First-principles data

TiMnCo₂H (Immm) (transition: Curie) was studied in r2SCAN linear response, mean field, where its Curie temperature TC in the mean-field approximation (linear-response method) equals 1635 K.

Mn₂GeRuO₆ (R3) (transition: Curie) was studied in PBE+U linear response, mean field, where its Curie temperature TC in the mean-field approximation (linear-response method) equals 391 K.